{"compound": "BaSbS₂F", "space_group": "Pnma, #62", "method": "HSE06+D3", "unit cell volume [Å³]": 474.8, "number of atoms in the cell": 20}
{"compound": "PdTi₂N", "space_group": "R3̄m, #166", "method": "DFT-r2SCAN", "unit cell volume (hexagonal axes, 12 atoms) [Å³]": 152.3, "volume per atom [Å³]": 12.69}
{"compound": "Al₂In₄Y₃", "space_group": "C2/m, #12", "method": "DFT-r2SCAN", "unit cell volume (18 atoms) [Å³]": 426.4, "volume per atom [Å³]": 23.69}
{"compound": "SnAs₂S₂Te₂", "space_group": "I4̄m2, #119", "method": "DFT-PBE", "unit cell volume [Å³]": 361.6, "number of atoms in the cell": 14}
{"compound": "Al₂Mg₂Se₃S₂", "space_group": "P3̄m1, #164", "method": "r2SCAN+rVV10", "unit cell volume (9 atoms) [Å³]": 197.6}
{"compound": "PtRh₂ErB", "space_group": "P4/mmm, #123", "method": "DFT-PBEsol", "unit cell volume (5 atoms) [Å³]": 72.78}
{"compound": "MnSeO₄", "space_group": "Cmcm, #63", "method": "DFT-r2SCAN", "unit cell volume [Å³]": 314.2, "number of atoms in the cell": 24}
{"compound": "CsHoZnSe3", "space_group": "Cmcm", "method": "r2SCAN+rVV10", "unit cell volume (Z = 4) [Å³]": 702.5}
{"compound": "W2P4TeSe3", "space_group": "Pm", "method": "r2SCAN+rVV10", "unit cell volume [Å³]": 218.5, "number of atoms in the cell": 10}
{"compound": "PbS", "space_group": "R3m", "method": "revTPSS", "unit cell volume (hexagonal axes, 18 atoms) [Å³]": 567.2}
{"compound": "PbRb₂Cl₄", "space_group": "C2/m, #12", "method": "DFT-r2SCAN", "unit cell volume [Å³]": 453.7, "number of formula units Z": 2}
{"compound": "Au₂KP", "space_group": "I4̄2d, #122", "method": "DFT-r2SCAN", "unit cell volume [Å³]": 489.1, "number of formula units Z": 4, "volume per atom [Å³]": 30.57}
{"compound": "Mn3Pt", "space_group": "P-4m2", "method": "DFT-PBEsol", "unit cell volume [Å³]": 50.33, "number of atoms in the cell": 4}
{"compound": "AlCsSeS", "space_group": "Ama2, #40", "method": "DFT-HSE06", "unit cell volume (Z = 4) [Å³]": 592.9, "volume per atom [Å³]": 37.06}
{"compound": "β-Si₃N₄", "method": "DFT (LDA)", "unit cell volume [Å³]": 143.3, "number of formula units Z": 2, "volume per atom [Å³]": 10.24}
{"compound": "Pd6NiBi", "space_group": "P4/mmm", "method": "PET-OMat-S (machine-learned potential)", "unit cell volume (Z = 1) [Å³]": 127.9, "volume per atom [Å³]": 15.99}